{"formula": "La2BiNiO6", "sg": "P21/c", "xc": "r²SCAN+U", "electric field gradient Vzz at La [×10²¹ V/m²]": -13.1, "EFG asymmetry parameter η at the La site": 0.34, "magnitude of the La quadrupole coupling constant [MHz]": 65.3, "highest ν_NQR(La) [MHz]": 13.8, "electric field gradient Vzz at Bi [×10²¹ V/m²]": -5.72, "EFG asymmetry parameter η at the Bi site": 0.92}
{"formula": "C12H13NO5", "sg": "P-1", "xc": "r²SCAN+rVV10", "electric field gradient Vzz at N [×10²¹ V/m²]": -3.01, "EFG asymmetry parameter η at the N site": 0.95, "magnitude of the N quadrupole coupling constant [MHz]": 1.49, "highest ν_NQR(N) [MHz]": 1.47}
{"formula": "La2MgY3", "sg": "P-1", "xc": "r2SCAN", "electric field gradient Vzz at Mg [×10²¹ V/m²]": 0.37, "EFG asymmetry parameter η at the Mg site": 0.42, "magnitude of the Mg quadrupole coupling constant [MHz]": 1.77, "highest ν_NQR(Mg) [MHz]": 0.515}
{"formula": "Rb4AuOBr", "sg": "I4mm", "xc": "r²SCAN+rVV10", "electric field gradient Vzz at O [×10²¹ V/m²]": 1.62, "EFG asymmetry parameter η at the O site": 0.00, "magnitude of the O quadrupole coupling constant [MHz]": 1.00, "highest ν_NQR(O) [MHz]": 0.301, "electric field gradient Vzz at Br [×10²¹ V/m²]": -2.67, "EFG asymmetry parameter η at the Br site": 0.00}
{"formula": "InPd4TiZn2", "sg": "P4/mmm", "xc": "r2SCAN", "electric field gradient Vzz at Ti [×10²¹ V/m²]": 1.53, "EFG asymmetry parameter η at the Ti site": 0.00, "magnitude of the Ti quadrupole coupling constant [MHz]": 9.15, "highest ν_NQR(Ti) [MHz]": 1.96, "electric field gradient Vzz at Pd [×10²¹ V/m²]": 5.51, "EFG asymmetry parameter η at the Pd site": 0.03}
{"formula": "AlMg2Si2", "sg": "P4/mbm", "xc": "r2SCAN", "electric field gradient Vzz at Mg [×10²¹ V/m²]": 0.52, "EFG asymmetry parameter η at the Mg site": 0.24, "magnitude of the Mg quadrupole coupling constant [MHz]": 2.50, "highest ν_NQR(Mg) [MHz]": 0.741, "electric field gradient Vzz at Al [×10²¹ V/m²]": 1.21, "EFG asymmetry parameter η at the Al site": 0.00}
{"formula": "PdSnV6", "sg": "Pm-3", "xc": "r2SCAN", "electric field gradient Vzz at V [×10²¹ V/m²]": 1.68, "EFG asymmetry parameter η at the V site": 0.79, "magnitude of the V quadrupole coupling constant [MHz]": 2.11, "highest ν_NQR(V) [MHz]": 0.421, "electric field gradient Vzz at Pd [×10²¹ V/m²]": 2.18, "EFG asymmetry parameter η at the Pd site": 0.00}
{"formula": "Li3Ba2MgBi4", "sg": "P-4m2", "xc": "r²SCAN+rVV10", "electric field gradient Vzz at Ba [×10²¹ V/m²]": 2.81, "EFG asymmetry parameter η at the Ba site": 0.51, "magnitude of the Ba quadrupole coupling constant [MHz]": 16.0, "highest ν_NQR(Ba) [MHz]": 8.36, "electric field gradient Vzz at Mg [×10²¹ V/m²]": 0.15, "EFG asymmetry parameter η at the Mg site": 0.00}
{"formula": "Li5NCl2", "sg": "R-3m", "xc": "r2SCAN", "electric field gradient Vzz at N [×10²¹ V/m²]": 0.24, "EFG asymmetry parameter η at the N site": 0.00, "magnitude of the N quadrupole coupling constant [MHz]": 0.119, "highest ν_NQR(N) [MHz]": 0.089, "electric field gradient Vzz at Cl [×10²¹ V/m²]": 0.43, "EFG asymmetry parameter η at the Cl site": 0.00}
{"formula": "AuGa2Ni2", "sg": "P4/mbm", "xc": "r2SCAN", "electric field gradient Vzz at Ni [×10²¹ V/m²]": -1.76, "EFG asymmetry parameter η at the Ni site": 0.78, "magnitude of the Ni quadrupole coupling constant [MHz]": 6.89, "highest ν_NQR(Ni) [MHz]": 3.78, "electric field gradient Vzz at Ga [×10²¹ V/m²]": -3.09, "EFG asymmetry parameter η at the Ga site": 0.30}
{"formula": "Ga4MnSe8Zn", "sg": "C2", "xc": "r²SCAN+rVV10", "electric field gradient Vzz at Zn [×10²¹ V/m²]": 0.75, "EFG asymmetry parameter η at the Zn site": 0.26, "magnitude of the Zn quadrupole coupling constant [MHz]": 2.21, "highest ν_NQR(Zn) [MHz]": 0.655, "electric field gradient Vzz at Mn [×10²¹ V/m²]": 0.54, "EFG asymmetry parameter η at the Mn site": 0.54}
{"formula": "Au2MgSiSr", "sg": "I-4m2", "xc": "r2SCAN", "electric field gradient Vzz at Sr [×10²¹ V/m²]": 4.13, "EFG asymmetry parameter η at the Sr site": 0.00, "magnitude of the Sr quadrupole coupling constant [MHz]": 30.5, "highest ν_NQR(Sr) [MHz]": 5.08, "electric field gradient Vzz at Mg [×10²¹ V/m²]": 0.84, "EFG asymmetry parameter η at the Mg site": 0.00}
{"formula": "Ba2CuAl7", "sg": "P-4m2", "xc": "r2SCAN", "electric field gradient Vzz at Ba [×10²¹ V/m²]": -2.85, "EFG asymmetry parameter η at the Ba site": 0.72, "magnitude of the Ba quadrupole coupling constant [MHz]": 16.3, "highest ν_NQR(Ba) [MHz]": 8.82, "electric field gradient Vzz at Cu [×10²¹ V/m²]": -1.38, "EFG asymmetry parameter η at the Cu site": 0.00}
{"formula": "Ir2NiRh", "sg": "Pmm2", "xc": "r2SCAN", "electric field gradient Vzz at Ni [×10²¹ V/m²]": -2.60, "EFG asymmetry parameter η at the Ni site": 0.64, "magnitude of the Ni quadrupole coupling constant [MHz]": 10.2, "highest ν_NQR(Ni) [MHz]": 5.42, "electric field gradient Vzz at Rh [×10²¹ V/m²]": -1.04}
{"formula": "TiAl3-type Ga3Ta", "xc": "r2SCAN", "electric field gradient Vzz at Ta [×10²¹ V/m²]": -15.7, "EFG asymmetry parameter η at the Ta site": 0.00, "magnitude of the Ta quadrupole coupling constant [MHz]": 1205, "highest ν_NQR(Ta) [MHz]": 258}
{"formula": "InPd8Pt2", "sg": "C2/m", "xc": "r2SCAN", "electric field gradient Vzz at In [×10²¹ V/m²]": -0.87, "EFG asymmetry parameter η at the In site": 0.51, "magnitude of the In quadrupole coupling constant [MHz]": 16.3, "highest ν_NQR(In) [MHz]": 2.65}
{"formula": "Cs2F6PbSr", "sg": "Fm-3m", "xc": "r2SCAN", "electric field gradient Vzz at Cs [×10²¹ V/m²]": 0.00, "electric field gradient Vzz at Sr [×10²¹ V/m²]": 0.00, "electric field gradient Vzz at Pb [×10²¹ V/m²]": 0.00, "electric field gradient Vzz at F [×10²¹ V/m²]": 1.42, "EFG asymmetry parameter η at the F site": 0.00}
{"formula": "CDyFe2Si", "sg": "Cmcm", "xc": "r2SCAN", "electric field gradient Vzz at Fe [×10²¹ V/m²]": 3.40, "EFG asymmetry parameter η at the Fe site": 0.94, "electric field gradient Vzz at Si [×10²¹ V/m²]": 2.06, "EFG asymmetry parameter η at the Si site": 0.59, "electric field gradient Vzz at C [×10²¹ V/m²]": -2.31, "EFG asymmetry parameter η at the C site": 0.33}
{"formula": "Ag3STe", "sg": "R-3", "xc": "r2SCAN", "electric field gradient Vzz at Ag [×10²¹ V/m²]": 6.11, "EFG asymmetry parameter η at the Ag site": 0.67, "electric field gradient Vzz at Te [×10²¹ V/m²]": 14.7, "EFG asymmetry parameter η at the Te site": 0.00, "electric field gradient Vzz at S [×10²¹ V/m²]": 19.9, "EFG asymmetry parameter η at the S site": 0.00}
{"formula": "YHfP2", "sg": "R-3m", "xc": "r2SCAN", "electric field gradient Vzz at P [×10²¹ V/m²]": -0.29, "EFG asymmetry parameter η at the P site": 0.00}
{"formula": "AlBa3N3", "sg": "P63/m", "xc": "r2SCAN", "electric field gradient Vzz at Ba [×10²¹ V/m²]": 20.4, "EFG asymmetry parameter η at the Ba site": 0.13, "magnitude of the Ba quadrupole coupling constant [MHz]": 116, "highest ν_NQR(Ba) [MHz]": 58.4, "electric field gradient Vzz at Al [×10²¹ V/m²]": 7.01, "EFG asymmetry parameter η at the Al site": 0.00}
{"formula": "Ru5ScV4", "sg": "P4/mmm", "xc": "r2SCAN", "electric field gradient Vzz at Sc [×10²¹ V/m²]": -0.20, "EFG asymmetry parameter η at the Sc site": 0.00, "magnitude of the Sc quadrupole coupling constant [MHz]": 1.08, "highest ν_NQR(Sc) [MHz]": 0.232}
{"formula": "Cd3RuY10", "sg": "P63/mmc", "xc": "r2SCAN", "electric field gradient Vzz at Ru [×10²¹ V/m²]": 11.3, "EFG asymmetry parameter η at the Ru site": 0.00, "magnitude of the Ru quadrupole coupling constant [MHz]": 126, "highest ν_NQR(Ru) [MHz]": 37.8, "electric field gradient Vzz at Cd [×10²¹ V/m²]": 5.21, "EFG asymmetry parameter η at the Cd site": 0.85}
{"formula": "phenakite-type beryllium phosphorus nitride", "xc": "r2SCAN", "electric field gradient Vzz at Be [×10²¹ V/m²]": -0.126, "EFG asymmetry parameter η at the Be site": 0.91, "magnitude of the Be quadrupole coupling constant [MHz]": 0.162, "highest ν_NQR(Be) [MHz]": 0.091}
{"formula": "Hf4AsTe5", "sg": "C2/m", "xc": "r²SCAN+rVV10", "electric field gradient Vzz at As [×10²¹ V/m²]": -2.16, "EFG asymmetry parameter η at the As site": 0.37, "magnitude of the As quadrupole coupling constant [MHz]": 16.2, "highest ν_NQR(As) [MHz]": 8.29}
{"formula": "NaCa2MnCl8", "sg": "P2/m", "xc": "r²SCAN+U+rVV10", "electric field gradient Vzz at Na [×10²¹ V/m²]": 0.80, "EFG asymmetry parameter η at the Na site": 0.57, "magnitude of the Na quadrupole coupling constant [MHz]": 2.00, "highest ν_NQR(Na) [MHz]": 1.05, "electric field gradient Vzz at Ca [×10²¹ V/m²]": 2.54, "EFG asymmetry parameter η at the Ca site": 0.30}
{"formula": "RbNiVS3", "sg": "P21/m", "xc": "r2SCAN", "electric field gradient Vzz at Rb [×10²¹ V/m²]": -5.53, "EFG asymmetry parameter η at the Rb site": 0.56, "magnitude of the Rb quadrupole coupling constant [MHz]": 17.9, "highest ν_NQR(Rb) [MHz]": 9.38, "electric field gradient Vzz at Ni [×10²¹ V/m²]": -1.41, "EFG asymmetry parameter η at the Ni site": 0.56}
{"formula": "HfMgMoO6", "sg": "P42nm", "xc": "r2SCAN", "electric field gradient Vzz at Mg [×10²¹ V/m²]": 0.34, "EFG asymmetry parameter η at the Mg site": 0.38, "magnitude of the Mg quadrupole coupling constant [MHz]": 1.62, "highest ν_NQR(Mg) [MHz]": 0.472, "electric field gradient Vzz at Hf [×10²¹ V/m²]": 10.9, "EFG asymmetry parameter η at the Hf site": 0.13}
{"formula": "Y2CBi", "sg": "P63/mmc", "xc": "r2SCAN", "electric field gradient Vzz at Y [×10²¹ V/m²]": 1.76, "EFG asymmetry parameter η at the Y site": 0.00, "electric field gradient Vzz at C [×10²¹ V/m²]": 0.44, "EFG asymmetry parameter η at the C site": 0.00, "electric field gradient Vzz at Bi [×10²¹ V/m²]": -79.1, "EFG asymmetry parameter η at the Bi site": 0.00}
{"formula": "Fr4Tl5As", "sg": "I4", "xc": "r2SCAN", "electric field gradient Vzz at Fr [×10²¹ V/m²]": 6.56, "EFG asymmetry parameter η at the Fr site": 0.73, "electric field gradient Vzz at As [×10²¹ V/m²]": 3.59, "EFG asymmetry parameter η at the As site": 0.00, "magnitude of the As quadrupole coupling constant [MHz]": 27.0, "highest ν_NQR(As) [MHz]": 13.5}
{"formula": "In2Pt3Si", "sg": "Cmcm", "xc": "r2SCAN", "electric field gradient Vzz at In [×10²¹ V/m²]": -11.3, "EFG asymmetry parameter η at the In site": 0.01, "magnitude of the In quadrupole coupling constant [MHz]": 210, "highest ν_NQR(In) [MHz]": 35.0, "electric field gradient Vzz at Si [×10²¹ V/m²]": 2.55, "EFG asymmetry parameter η at the Si site": 0.41}
{"formula": "BaPd2Zn5", "sg": "Immm", "xc": "r2SCAN", "electric field gradient Vzz at Ba [×10²¹ V/m²]": 4.77, "EFG asymmetry parameter η at the Ba site": 0.72, "magnitude of the Ba quadrupole coupling constant [MHz]": 27.2, "highest ν_NQR(Ba) [MHz]": 14.7, "electric field gradient Vzz at Pd [×10²¹ V/m²]": 2.03, "EFG asymmetry parameter η at the Pd site": 0.60}